formula & symmetry & case & functional & remark & result & experiment \\
\hline
ZrPtAu & #107 & - & r2SCAN & - & ε_2 at 3 eV excluding the intraband (Drude) term 14; ε_2 at 5 eV excluding the intraband (Drude) term 16 & - \\
Fm-3m Cu(110) on P42/nmc ZrO2(101), fit 2 & - & - & r²SCAN+rVV10 with HSE06 band edges & this method failed a lab check: a barrier's change between two metals on one substrate & Schottky barrier to the conduction band 1.38 eV; Schottky barrier to the valence band 4.31 eV & Cu on ZrO2: Schottky barrier for electrons 3.25 eV (ALD film on (100) Si, internal photoemission) \\
Ba2FeV2O9 & #11 & - & r²SCAN+U & - & MFA critical temperature T_c 90 K; θ_CW 90 K; energy span of the magnon dispersion 22 meV & - \\
SrAg2PbCl6 & #148 & under uniaxial strain of -0.75% in the [1-100] direction & PBEsol & - & frequency of the lowest Γ-point optical mode (negative values denote imaginary frequencies) 36.09 cm⁻¹ & - \\
LaPd3PtB & #191 & - & r2SCAN & - & unscreened Drude ħω_p 3.74 eV; minimum unscreened plasma energy over polarizations 2.29 eV; lowest plasmon energy 21.42 eV; solar absorptance of an opaque sample 42 %; daylight transmission at 10 nm thickness 22 %; spectral width of the hyperbolic regime 0.00 eV & - \\
HfVIr & #74 & - & r2SCAN & metallic, and in good metals electrons carry most of the heat & bulk-to-shear modulus ratio 2.43; v_l 4.93 km s⁻¹; v_t 2.54 km s⁻¹; Debye sound velocity v_D 2.85 km s⁻¹; Θ_D 335 K; minimum lattice thermal conductivity 0.87 W/(m K) & - \\
CrNiSb2 & P-3m1 & - & r2SCAN & - & Ni quadrupolar coupling magnitude 5.39 MHz; highest zero-field quadrupole resonance frequency of the Ni nuclei 2.70 MHz; main component V_zz of the EFG tensor at Sb 8.55 ×10²¹ V/m²; η_Q(Sb) 0.00; Sb quadrupolar coupling magnitude 112 MHz; highest zero-field quadrupole resonance frequency of the Sb nuclei 33.7 MHz & - \\
Ba2Mg2As2O & #12 & - & r²SCAN with spin–orbit coupling & - & undoped thermopower S at 900 K with relaxation time inversely proportional to the DOS -854 uV/K & - \\
Ba2AlSi & Amm2 & - & r2SCAN & - & average interband ε₂ between 800 and 2500 nm 13 & - \\
hexagonal zinc metatitanate & - & zinc-site cadmium, 25% Cd doping & HISS & - & calculated largest spacing between adjacent energy levels near the Fermi level 5.603 eV; calculated gap between the highest occupied and lowest unoccupied levels 5.603 eV & undoped ZnTiO3 (R-3): band gap 3.1 eV \\
C19H25NO8 & P1 & - & r²SCAN+rVV10 & - & incompressibility 12 GPa & - \\
Na3MnNp2Se6 & #12 & - & r²SCAN+rVV10 & - & average volume per atom 24.9 Å^3/atom & - \\